DFT results

r2SCAN+rVV10 with HSE06 band edges run on BaAsSe3 (space group P21/c), As vacancy (remark: further charges may be stable) finished: E_ZPL (hole capture, initial charge -1) = 1.39 eV, relaxation energy E_rel (hole capture, initial charge -1) = 0.51 eV, ⟨ħω⟩ (h⁺ capture, initial q = -1) = 15 meV, lower limit of the Huang-Rhys parameter for hole capture at q = -1 = 33.2, classical barrier ΔEb for non-radiative hole capture in the -1 charge state = 0.38 eV, emission maximum assuming radiative hole capture by a center of charge -1 = 0.88 eV